formula & symmetry & case & theory & remark & result \\
\hline
amorphous aluminum-hafnium-oxygen (25 at.% Al, 12.5 at.% Hf and 62.5 at.% O) & - & H_O center, site average & hybrid DFT (HSE06) & this method missed its lab check; a learned potential made the glass; only 2 of 6 sites gave a value & vertical defect level above Ev, charge state -1 to 0 2.41 eV; vertical CTL (-1 → 0) depth from the CBM 3.22 eV \\
Ag2ZnSnTeS3 & Cm & - & r2SCAN+rVV10 & - & bulk modulus K 58 GPa \\